Computed values

Li2MnUSe4 (space group P2/m) was studied in r2SCAN, where its hole mass along the b-axis equals 0.64 mₑ and its mh* along [101] equals 9.9 mₑ.